First-principles data

Ru3Ba4O10 [Cmce]
functional: PBE+D3
remark: in its own antiferromagnetic order
total magnetic moment per formula unit: 0.00 μB

Ni2PtIn2Ga4 [P-3m1]
functional: r2SCAN
total magnetic moment per formula unit: 0.00 μB

Bi3Ni [Pnma]
functional: r2SCAN+rVV10
total magnetic moment per formula unit: 0.00 μB

NiMn2O3 [P-3m1]
functional: PBE
remark: doubtful: the cells may differ in a second way, such as a distortion that only some of them made, so their differences needn't come from the stated change; another spin order may be lower
total magnetic moment per formula unit: 10.91 μB

Al2Zn2O5 [P21]
functional: r2SCAN
total magnetic moment per formula unit: 0.00 μB

NiIn2S4 [Imma]
functional: PBE
total magnetic moment per formula unit: 0.00 μB

BaTl2XeSe2 [R-3m]
functional: r2SCAN+rVV10
total magnetic moment per formula unit: 0.00 μB

pyrite-type PtSb2 [Pa-3]
functional: r2SCAN+rVV10
total magnetic moment per formula unit: 0.00 μB

Ni3Pd2Co2 [C2/m]
functional: vdW-DF
remark: another spin order may be lower
total magnetic moment per formula unit: 6.15 μB

OsMnTa2 [P4/mmm]
functional: PBEsol
total magnetic moment per formula unit: 0.22 μB

CoFeMn2 [P4/nmm]
functional: r2SCAN
total magnetic moment per formula unit: 0.00 μB

Ni3Co3Fe2 [P4mm]
functional: r2SCAN
remark: another spin order may be lower
total magnetic moment per formula unit: 12.98 μB